{"formula": "C26H22N2O10S2", "sg": "P-1", "xc": "r2SCAN+rVV10 shifted to the HSE06 gap", "onset of direct absorption at 1 per μm [eV]": 3.37, "calculated onset above band gap [eV]": 0.05, "onset of direct absorption at 10 per μm [eV]": 3.37, "direct absorption at 589 nm [per μm]": 0.00, "efficiency of an ideal solar cell 0.5 μm thick by direct absorption [%]": 1.8}
{"formula": "Co2GaGe", "sg": "Fm-3m", "case": "under biaxial strain of +1.5% in the (001) plane", "xc": "TM", "density of states within about 0.2 eV of the Fermi level [states/eV per atom]": 0.361, "mean Fermi velocity [10⁵ m/s]": 5.411, "spin polarisation near the Fermi level [%]": 31.96, "largest spin moment on one atom [μB]": 0.716, "energy relative to the unstrained cell [meV/atom]": 4.683, "mean in-plane stress, positive in tension [GPa]": 4.159}
{"formula": "HgxZn1−xS (x = 0.5625)/MgS interface (substrate: GaAs(001))", "xc": "HSE06+SOC", "electron barrier from the first layer into the second [eV]": 1.785, "hole barrier from the first layer into the second [eV]": 1.348, "calculated first layer's gap [eV]": 1.402, "calculated second layer's gap [eV]": 4.534}
{"formula": "MoFeNiRh", "sg": "I-4m2", "xc": "r2SCAN+SOC", "orbital moments (spins along c, Fe) [μB]": 0.054}